Computed values

With PBEsol, we obtain for hexagonal CdAuP (space group P6₃/mmc) a D(E) averaged from about 0.2 eV below to about 0.2 eV above E_F of 0.321 states/eV per atom. With HISS, we obtain for HfMnIr2Co2Ga2 (space group P-4m2) a D(E) averaged from about 0.2 eV below to about 0.2 eV above E_F of 0.236 states/eV per atom, a degree of spin polarisation around E_F of -8.27 % and a highest spin moment of any atom of 3.876 μ_B. With PBEsol, we obtain for orthorhombic La₂AgCu (space group Amm2) a D(E) averaged from about 0.2 eV below to about 0.2 eV above E_F of 0.949 states/eV per atom, an average electron speed at the Fermi level of 2.728 10⁵ m/s, a Voigt–Reuss–Hill shear modulus of 12.10 GPa, a Young's modulus E in the Hill approximation of 33.71 GPa, a Hill-averaged Poisson ratio of 0.393 and a polycrystalline longitudinal sound velocity of 3.067 km/s. With r2SCAN, we obtain for hexagonal Ni₆Ge₂Si (space group P-62m) (+1% biaxial strain in the (0001) plane) a D(E) averaged from about 0.2 eV below to about 0.2 eV above E_F of 0.326 states/eV per atom. Calculations on monoclinic VSn₂Se₆ (space group C2/m) (+2% uniaxial strain along [010]) with r2SCAN+D3(BJ) yield a D(E) averaged from about 0.2 eV below to about 0.2 eV above E_F of 0.312 states/eV per atom, a degree of spin polarisation around E_F of 71.43 %, a highest spin moment of any atom of 1.456 μ_B, an E_strained − E_unstrained of 2.384 meV/atom and a stress along the uniaxial loading direction (positive for tension) of 1.647 GPa. With HSE06, we obtain for orthorhombic AgCuCoSn (space group Pmmm) a D(E) averaged from about 0.2 eV below to about 0.2 eV above E_F of 0.349 states/eV per atom and an average electron speed at the Fermi level of 6.006 10⁵ m/s. With HSE06, we obtain for orthorhombic Nb₃Ti₂Mo (space group Amm2) (on the lattice of Nb3W2Mo) a D(E) averaged from about 0.2 eV below to about 0.2 eV above E_F of 1.139 states/eV per atom. Calculations on BaMg2LaNi (space group P4/mmm) with HSE06 yield a D(E) averaged from about 0.2 eV below to about 0.2 eV above E_F of 0.410 states/eV per atom. Calculations on orthorhombic CoCuAl₂ (space group Imm2) with r2SCAN yield a D(E) averaged from about 0.2 eV below to about 0.2 eV above E_F of 0.364 states/eV per atom, an average electron speed at the Fermi level of 4.456 10⁵ m/s, a Voigt–Reuss–Hill shear modulus of 55.80 GPa, a Young's modulus E in the Hill approximation of 150.1 GPa, a Hill-averaged Poisson ratio of 0.345 and a polycrystalline longitudinal sound velocity of 6.261 km/s. Calculations on HfSnSe2Te2 (space group C2/m) (+2% biaxial strain in the (100) plane) with mBEEF yield a D(E) averaged from about 0.2 eV below to about 0.2 eV above E_F of 0.399 states/eV per atom. Calculations on orthorhombic Sc₃N₂S (space group Immm) with PBEsol yield a D(E) averaged from about 0.2 eV below to about 0.2 eV above E_F of 0.224 states/eV per atom, a Voigt–Reuss–Hill shear modulus of 110.2 GPa, a Young's modulus E in the Hill approximation of 268.6 GPa, a Hill-averaged Poisson ratio of 0.219, a polycrystalline longitudinal sound velocity of 8.619 km/s and a transverse elastic wave velocity in the polycrystal of 5.168 km/s. Calculations on monoclinic Pt₂Ni₃B₂ (space group C2/m) with LDA (VWN) yield a D(E) averaged from about 0.2 eV below to about 0.2 eV above E_F of 0.485 states/eV per atom. Calculations on Pt4Pd3Si (space group I4/mmm) (+3.38% shear strain between [110] and [001]) with TASK yield a D(E) averaged from about 0.2 eV below to about 0.2 eV above E_F of 0.910 states/eV per atom. With HSE06, we obtain for ScPd2 (space group Fd-3m) a D(E) averaged from about 0.2 eV below to about 0.2 eV above E_F of 0.459 states/eV per atom. With PBEsol, we obtain for the (100) surface of FePd6Zn5 (space group C2/m) (13.0 Å film) a D(E) averaged from about 0.2 eV below to about 0.2 eV above E_F of 0.439 states/eV per atom, a degree of spin polarisation around E_F of -37.71 % and a highest spin moment of any atom of 3.147 μ_B. Calculations on rhombohedral NbZrCN (space group R3m) with rVV10 yield a D(E) averaged from about 0.2 eV below to about 0.2 eV above E_F of 0.355 states/eV per atom and an average electron speed at the Fermi level of 6.301 10⁵ m/s. With HSE06, we obtain for the orthorhombic Ni₆Cu₅Al(001) surface (space group Immm) (5.3 Å film) a D(E) averaged from about 0.2 eV below to about 0.2 eV above E_F of 0.501 states/eV per atom. With HSE06, we obtain for cubic TiCu₂Al (space group Fm-3m) (+2% biaxial strain in the (110) plane, other dimensions held) a D(E) averaged from about 0.2 eV below to about 0.2 eV above E_F of 0.345 states/eV per atom, an average electron speed at the Fermi level of 6.341 10⁵ m/s, an E_strained − E_unstrained of 10.75 meV/atom and an average in-plane stress (tensile positive) of 6.005 GPa. With rSCAN, we obtain for CsMg2Pb2As3 (space group Pmmm) a D(E) averaged from about 0.2 eV below to about 0.2 eV above E_F of 0.107 states/eV per atom. Calculations on Ni3Sn4 (space group C2/m) (-2.4% uniaxial strain along [100]) with LDA (remark: doubtful: the average over energy may be far from the value at the Fermi level itself, and can even change the other way) yield a D(E) averaged from about 0.2 eV below to about 0.2 eV above E_F of 0.417 states/eV per atom. With r2SCAN+D4, we obtain for inverse perovskite La₃InO a D(E) averaged from about 0.2 eV below to about 0.2 eV above E_F of 0.582 states/eV per atom. With r2SCAN, we obtain for HfPd2 (space group I4/mmm) a D(E) averaged from about 0.2 eV below to about 0.2 eV above E_F of 0.562 states/eV per atom, an average electron speed at the Fermi level of 4.544 10⁵ m/s, a Voigt–Reuss–Hill shear modulus of 48.44 GPa, a Young's modulus E in the Hill approximation of 133.0 GPa, an elastic modulus C11 of 207.3 GPa and an elastic modulus C12 of 184.1 GPa. Calculations on orthorhombic Y₂HfTi₃Ir₄ (space group C222) (+1.6% uniaxial strain along [100]) with OFR2 yield a D(E) averaged from about 0.2 eV below to about 0.2 eV above E_F of 0.979 states/eV per atom, an E_strained − E_unstrained of 1.882 meV/atom and a stress along the uniaxial loading direction (positive for tension) of 2.137 GPa. Calculations on tetragonal SrNi₂Ga₂ (space group I4/mmm) with LDA yield a D(E) averaged from about 0.2 eV below to about 0.2 eV above E_F of 0.708 states/eV per atom. With SOGGA11, we obtain for rhombohedral Hf₂InS (space group R3m) (on the lattice of Ti2InS) a D(E) averaged from about 0.2 eV below to about 0.2 eV above E_F of 0.433 states/eV per atom and an average electron speed at the Fermi level of 4.791 10⁵ m/s. Calculations on orthorhombic Ga₃Al₂AsBi₄ (space group Imm2) (on the lattice of Ga3Al2AsSb4) with r2SCAN+D4 yield a D(E) averaged from about 0.2 eV below to about 0.2 eV above E_F of 0.018 states/eV per atom. With HSEsol, we obtain for the tetragonal Mg₅Hf₃(110) surface (space group P4/mmm) (6.6 Å film) a D(E) averaged from about 0.2 eV below to about 0.2 eV above E_F of 0.634 states/eV per atom. With HSE06, we obtain for monoclinic Sc₄STe₅ (space group C2/m) a D(E) averaged from about 0.2 eV below to about 0.2 eV above E_F of 0.094 states/eV per atom. Calculations on rhombohedral CSi₃ (space group R3m) with PBEsol yield a D(E) averaged from about 0.2 eV below to about 0.2 eV above E_F of 0.220 states/eV per atom and an average electron speed at the Fermi level of 7.644 10⁵ m/s. Calculations on tetragonal HfZr₃Zn₂ (space group P4mm) (on the lattice of HfZr3Au2) with HSE06 yield a D(E) averaged from about 0.2 eV below to about 0.2 eV above E_F of 0.641 states/eV per atom. With r2SCAN+SOC, we obtain for ZrTe3 (space group P4/mmm) (remark: doubtful) a D(E) averaged from about 0.2 eV below to about 0.2 eV above E_F of 0.960 states/eV per atom. Calculations on tetragonal TiZrCu₂ (space group P4mm) with PBEsol yield a D(E) averaged from about 0.2 eV below to about 0.2 eV above E_F of 0.631 states/eV per atom, an average electron speed at the Fermi level of 4.107 10⁵ m/s, a Voigt–Reuss–Hill shear modulus of 58.67 GPa, a Young's modulus E in the Hill approximation of 153.8 GPa, an elastic modulus C11 of 183.8 GPa and an elastic modulus C12 of 102.3 GPa.